Calculated properties

Compound; Space group; System; Functional; Result
C10Br8; P21/c; -; DD-r²SCANH; theoretical energy gap 3.71 eV
Bi12In3WO28; P1; -; r2SCAN meta-GGA; "theoretical density 8.84 g/cm^3; ΔE vs. competing phases 42 meV/atom; crystal binding energy relative to isolated atoms 4.17 eV atom⁻¹"
marcasite-type RuAs2; Pnnm; -; perturbation theory (r²SCAN); high-frequency dielectric constant ε∞ used in the AMSET calculation 19.8
Cu2GaBS4; I-4; conduction electrons; HSE06+SOC; (PF/τ)_max (300 K, abs(S) ≥ 100 μV/K) 13 ×10¹⁰ W/(m K² s)
Ag3AuCd2O8; P-1; -3.6% biaxial strain in the (010) plane; DFT (PBEsol); theoretical lowest direct bandgap 0.905 eV
Cu2GaBSe4; I-4; -; r²SCAN+SOC; intrinsic Seebeck coefficient at 900 K -492 uV/K
Ba2YbInSe5; Cmc21; -; HSE06 hybrid DFT; largest sphere-integrated Yb moment magnitude 0.96 μ_B
TaTiCN; R3m; -; vdW-DF2; theoretical energy gap 0.00 eV
KZnP; P4/nmm; -; mBJ; theoretical energy gap 1.42 eV
HfSnO4; I41md; temperature: 300 K; r2SCAN meta-GGA; "cubic-to-harmonic force ratio in percent at classical thermal displacements 14; % of heat-carrying phonon scattering from 4ph processes 4; percentage contribution of tunneling to thermal conductivity 2"
Pt2PbSi2; P63/mmc; -; HSE06 hybrid DFT; volume per atom 18.4 Å³ per atom
KBaMnO4; Pnma; -; r²SCAN+U; average electron effective mass 3.70 m0
NaTlO2; R-3m; -; r2SCAN meta-GGA; "Tl 6s orbital occupancy per atom 0.8; Tl 6s-band center vs. VBM (occupied states) -4.89 eV; Tl 6p orbital occupancy per atom 0.8; Tl 6p-band center vs. VBM (occupied states) -2.50 eV; O 2p orbital occupancy per atom 5.0; O 2p-band center vs. VBM (occupied states) -1.58 eV"
Dy6ReO12; R-3; -; r2SCAN meta-GGA; volume per atom 13.4 Å³ per atom
ordered Ga0.875Al0.125As; F-43m; oxygen substitutional on arsenic, 16e (0.38, 0.38, 0.38); r²SCAN with HSE06 band edges; "zero-phonon energy for electron capture at a centre of charge +1 0.80 eV; lattice relaxation energy for electron capture by the +1 charge state 0.31 eV; mean phonon energy Eph for capture of an electron by the +1 charge state 18 meV; S (Huang–Rhys, lower bound) for e⁻ capture at q = +1 17.4; classical barrier for nonradiative electron capture in the +1 charge state 0.20 eV; PL band maximum ħω_max for radiative capture of a CBM electron in charge state +1 0.49 eV"
Hf2NiRuSb2; I-42d; -; r²SCAN shifted to the HSE06 gap; "theoretical onset–gap separation (E_onset − E_gap) 0.70 eV; threshold energy for direct absorption of 10 per micrometer 1.88 eV; α_direct at λ = 589 nm 17 per μm; ideal solar cell efficiency η (thickness L = 0.5 μm, direct absorption) 14.2 %"